Pt3TeS4Se (R3, #146), ultrathin sheet, 2 layers by rVV10 -> cleavage energy 0.6 J/m²
NbSe2I2 (C2/m, #12), ultrathin sheet, 2 layers by HSE06+D3 -> cleavage energy 0.2 J/m²
CoSeS (P3m1, #156), ultrathin sheet, 1 layer by r2SCAN+rVV10 -> cleavage energy 0.6 J/m²
Ti2Te2P (R-3m, #166), ultrathin sheet, 2 layers by r2SCAN+D3(BJ) -> cleavage energy 0.5 J/m²
LaH2I (P-3m1, #164), ultrathin sheet, 1 layer by r2SCAN+D3(BJ)+SOC -> cleavage energy 0.2 J/m²
InSbS (C2/m, #12), ultrathin sheet, 2 layers by r2SCAN+D3(BJ) -> cleavage energy 0.3 J/m²
plumboselite (Pb3SeO5) (Cmc21), sheet, 2 layers by rVV10 -> cleavage energy 0.7 J/m²
Al2Si2P3Br3 (P31m, #157), ultrathin sheet, 2 layers by r2SCAN+D3(BJ) -> cleavage energy 0.2 J/m²